Calculated properties

When tetragonal VNi2AuS4 [P-42m] (on the lattice of AgNi2VS4) is calculated with PBEsol+DMFT, the linear specific heat coefficient γ is 65.424 mJ/(mol K²).

When LaNi2GeSb [P4/nmm] is calculated with PBEsol+DMFT, the linear specific heat coefficient γ is 6.810 mJ/(mol K²).

We ran PBEsol+DMFT on cubic CoNb3C4 [Pm-3m] and found that its linear specific heat coefficient γ is 12.224 mJ/(mol K²).

When hexagonal PdS (palladium(II) sulfide) [P6_3/mmc] is calculated with PBEsol+DMFT, the linear specific heat coefficient γ is 2.364 mJ/(mol K²).

We ran PBEsol+DMFT on tetragonal Ga2TiMg [P4/mmm] (+0.8% uniaxial strain along [001]) and found that its linear specific heat coefficient γ is 4.336 mJ/(mol K²).

When tetragonal PtTiSr [P4/nmm] (on the lattice of SrHfPt) is calculated with PBEsol+DMFT, the linear specific heat coefficient γ is 8.211 mJ/(mol K²).

We ran PBEsol+DMFT on tetragonal NiCu6W [P4/mmm] and found that its linear specific heat coefficient γ is 16.960 mJ/(mol K²).

We ran PBEsol+DMFT on cubic AgNiTe [F-43m] and found that its linear specific heat coefficient γ is 6.192 mJ/(mol K²).

We ran PBEsol+DMFT on hexagonal RhScSi [P-62m] and found that its linear specific heat coefficient γ is 2.592 mJ/(mol K²).

When rhombohedral RuLiS3 [R-3] is calculated with PBEsol+DMFT, the linear specific heat coefficient γ is 6.760 mJ/(mol K²).

When tetragonal Pt2CoSc3 [P4/mmm] (+1.5% biaxial strain in the (001) plane) is calculated with PBEsol+DMFT, the linear specific heat coefficient γ is 17.556 mJ/(mol K²).

We ran PBEsol+DMFT on Nb2CN [P3m1] and found that its linear specific heat coefficient γ is 7.452 mJ/(mol K²).